LaAu$_{4}$In$_{2}$ in I4/mmm, tetragonal
functional: r2SCAN meta-GGA
mean Bader basin volume (La): 21.2 Å³
mean Bader basin volume (Au): 23.0 Å³
mean Bader basin volume (In): 17.5 Å³

PbCdS$_{2}$ in Amm2, orthorhombic
functional: r2SCAN+rVV10
remark: doubtful: the gap is so narrow that the bands may be crossed or inverted
calculated smallest direct gap: 1.444 eV

Y2CuZn3Ga4 in P-4m2
functional: r2SCAN meta-GGA
interband ε2 (3 eV): 17
interband ε2 (5 eV): 8.5

RbSbSiS$_{4}$ in P2$_{1}$/m, monoclinic
functional: r2SCAN+rVV10
nearest neighbours (Si–S): 2.06 Å
nearest neighbours (Sb–S): 2.52 Å
nearest neighbours (Rb–S): 3.30 Å